Calculated properties

Compound; Space group; System; Theory; Remark; Result
amorphous Al0.9P0.1O1.6/Ge; -; -; r²SCAN with hybrid band edges; "a learned potential made the glass; this method failed its lab check"; "conduction-band offset ΔE_c (Al0.9P0.1O1.6 relative to Ge) 2.834 eV; valence-band offset ΔE_v (hole barrier) 4.129 eV"
RhPTe; P213; at 300 K; DFT (r2SCAN); -; "50% quantile of the κ_L-weighted phonon frequency distribution for a 100 nm grain size 90 cm-1; 90% quantile of the κ_L-weighted phonon frequency distribution for a 100 nm grain size 146 cm-1"
Cr3NaO8; C2/m; -; hybrid DFT (HSE06); -; maximum absolute site-projected moment within Cr spheres 2.37 Bohr magnetons
SnCs4Ge3Cl12; Im-3m; -; r²SCAN+rVV10; -; "energy above the convex hull 41 meV per atom; cohesive energy (E_coh) 3.33 eV/atom; density ρ 3.59 g/cm3; ΔE_f with SOC -1.604 eV/atom"